First-principles data

## CaMg6Zn2 (space group P-31m)
DFT (r2SCAN) results
total magnetic moment per formula unit: 0.00 μB

## Mg3V2O5 (space group R-3m)
DFT (r2SCAN) results
magnetic moment: 0.00 μB per formula unit

## Ni5Ag (space group P4/mmm)
r2SCAN+SOC results
remark: another spin order may be lower
total magnetic moment: 3.41 μB per formula unit

## Hf3VO8 (space group Immm)
AM05 results
remark: another spin order may be lower
net moment per formula unit: 1.00 μB

## Ba3Sc2ZrO9 (space group P-3m1)
DFT (r2SCAN) results
magnetic moment per formula unit: 2.00 μB

## BaMnIrO6 (space group P312)
r2SCAN+U results
total magnetic moment per formula unit: 0.00 μB

## KLiSiN2 (space group Cccm)
hybrid DFT (HSE06) results
magnetic moment: 0.00 μB/formula unit

## ZrGeTe (space group P4/nmm)
DFT (r2SCAN) results
total magnetic moment per formula unit: 0.00 μB

## Ba2Fe3O6Te (space group Fmm2)
DFT (r2SCAN) results
magnetic moment per formula unit: 0.00 μB

## Ti8Si (space group P6/mmm)
DFT (r2SCAN) results
magnetic moment per formula unit: 0.00 μB

## YVRu2 (space group Fm-3m)
DFT (r2SCAN) results
total magnetic moment: 0.00 μB/formula unit

## Tl3AsTe3 (space group P2_13)
r2SCAN+rVV10 results
total spin moment: 0.00 μB/formula unit

## K3Ba2NpO6 (space group C2/m)
DFT (r2SCAN) results
magnetic moment: 2.00 μB/formula unit

## NaLi2Cu3Zn2Al6S14 (space group C222)
hybrid DFT (HSE06) results
net magnetic moment: 0.00 μB/formula unit

## Mg3SbAs (space group P3m1)
HSE06+D3 results
magnetic moment: 0.00 μB per formula unit

## Cs2LiFeF6 (space group P-3m1)
PBE+U results
remark: other calculations of this phase find no net moment
net magnetic moment per f.u.: 5.0 μB